cubic Th3Bi4 (#220)
functional: r2SCAN+rVV10 shifted to the HSE06 gap
refractive index at long wavelengths: 5.25
electronic permittivity: 27.6
refractive index at 589 nm: 5.26
onset of direct absorption at 1 per μm: 0.63 eV
calculated onset above band gap: 0.37 eV
onset of direct absorption at 10 per μm: 0.85 eV

monoclinic Na3ScF6 (#14), (0 0 1) surface, NaF-terminated, with F beneath
functional: DFT (r2SCAN)
outer atoms move out from slab middle (F): 0.05 Å
outer atoms move out from slab middle (Na): -0.23 Å

tetragonal LiAg2SbSe4 (#111)
functional: AM05
formation energy: -0.11 eV/atom

SmTiO3 (Pnma)
functional: r2SCAN+U
volume: 12.1 Å³/atom